DFT results

r2SCAN+U predicts that KCoP3O9 (P-6c2) has a P–O nearest-neighbor distance of 1.49 Å, a Co–O nearest-neighbor distance of 2.10 Å and a K–O nearest-neighbor distance of 2.76 Å. r2SCAN meta-GGA gives MnFe2Rh (I-4m2) a first-neighbor distance r(Fe–Fe) of 2.62 Å, a Mn–Fe nearest-neighbor distance of 2.62 Å and a Mn–Rh nearest-neighbor distance of 2.62 Å. r2SCAN meta-GGA gives Mn12SiP3 (P1) a Mn–P nearest-neighbor distance of 2.30 Å and a Mn–Si nearest-neighbor distance of 2.38 Å. r2SCAN meta-GGA gives LiLuIn2F6 (Fm-3m) a Li–F nearest-neighbor distance of 2.09 Å, a Lu–F nearest-neighbor distance of 2.14 Å and an In–F nearest-neighbor distance of 2.99 Å. r2SCAN meta-GGA gives Ba2LaBiO6 (R-3) a Bi–O nearest-neighbor distance of 2.11 Å, a La–O nearest-neighbor distance of 2.37 Å and a Ba–O nearest-neighbor distance of 2.73 Å. r2SCAN meta-GGA gives CsCl-type GdAl (Pm-3m) a Gd–Al nearest-neighbor distance of 3.15 Å. r2SCAN+rVV10 gives Ca2LaCuSe4 (Cmcm) a Cu–Se nearest-neighbor distance of 2.44 Å, a Ca–Se nearest-neighbor distance of 2.84 Å and a La–Se nearest-neighbor distance of 3.02 Å. r2SCAN+rVV10 predicts that BaSrAs3 (Cmmm) has a first-neighbor distance r(As–As) of 2.58 Å, a Sr–As nearest-neighbor distance of 3.23 Å and a Ba–As nearest-neighbor distance of 3.41 Å. r2SCAN+rVV10 predicts that Be2Te7Cl6 (Pnnm) has a Be–Cl nearest-neighbor distance of 1.98 Å and a first-neighbor distance r(Te–Te) of 2.79 Å. r2SCAN meta-GGA predicts that SrPd9Ge3 (C2/m) has a Pd–Ge nearest-neighbor distance of 2.45 Å and a Sr–Pd nearest-neighbor distance of 3.12 Å. r2SCAN meta-GGA predicts that Co8Pt3 (C2/m) has a first-neighbor distance r(Co–Co) of 2.51 Å and a Co–Pt nearest-neighbor distance of 2.55 Å. r2SCAN+rVV10 gives Rb5Nb2S4Cl9 (Immm) a first-neighbor distance r(S–S) of 2.01 Å, a Nb–S nearest-neighbor distance of 2.50 Å, a Nb–Cl nearest-neighbor distance of 2.53 Å and a Rb–Cl nearest-neighbor distance of 3.17 Å. r2SCAN meta-GGA predicts that Ba2Pt3Zn5 (Ibam) has a Pt–Zn nearest-neighbor distance of 2.56 Å and a Ba–Pt nearest-neighbor distance of 3.35 Å. r2SCAN meta-GGA predicts that AgZn2GaSe4 (I-42m) has a Ga–Se nearest-neighbor distance of 2.42 Å, a Zn–Se nearest-neighbor distance of 2.47 Å and an Ag–Se nearest-neighbor distance of 2.62 Å. r2SCAN+U predicts that CsCo2P6O18 (C2/m) has a P–O nearest-neighbor distance of 1.49 Å, a Co–O nearest-neighbor distance of 2.00 Å and a Cs–O nearest-neighbor distance of 3.29 Å. r2SCAN+rVV10 gives Sr6PN2Cl3 (C2/m) a Sr–N nearest-neighbor distance of 2.64 Å, a Sr–P nearest-neighbor distance of 2.91 Å and a Sr–Cl nearest-neighbor distance of 3.00 Å. r2SCAN+rVV10 gives potassium hydrogen oxalate (KHC2O4) (P21/c) a H–O nearest-neighbor distance of 1.05 Å, a C–O nearest-neighbor distance of 1.22 Å and a K–O nearest-neighbor distance of 2.70 Å. r2SCAN+rVV10 gives Ca3BiI3 (Pm-3m) a Ca–Bi nearest-neighbor distance of 3.18 Å and a Ca–I nearest-neighbor distance of 3.18 Å. r2SCAN meta-GGA predicts that La5NiAg2 (Pbam) has a La–Ni nearest-neighbor distance of 2.72 Å and a La–Ag nearest-neighbor distance of 3.11 Å. r2SCAN+U predicts that Ra2UZrO6 (Fm-3m) has a Zr–O nearest-neighbor distance of 2.11 Å, a U–O nearest-neighbor distance of 2.25 Å and a Ra–O nearest-neighbor distance of 3.09 Å. r2SCAN meta-GGA predicts that La3Zn3In2 (Cmcm) has a first-neighbor distance r(Zn–Zn) of 2.64 Å, a Zn–In nearest-neighbor distance of 2.78 Å and a La–Zn nearest-neighbor distance of 3.22 Å. r2SCAN meta-GGA gives SrCa(O2)2 (C2) a first-neighbor distance r(O–O) of 1.49 Å, a Ca–O nearest-neighbor distance of 2.38 Å and a Sr–O nearest-neighbor distance of 2.51 Å. r2SCAN+rVV10 gives Sr2InGaN (P21/m) a Ga–N nearest-neighbor distance of 1.88 Å, a Sr–N nearest-neighbor distance of 2.54 Å and an In–Ga nearest-neighbor distance of 2.66 Å. r2SCAN meta-GGA gives Zr3Ru2Si4 (C2/m) a Ru–Si nearest-neighbor distance of 2.33 Å and a Zr–Si nearest-neighbor distance of 2.71 Å.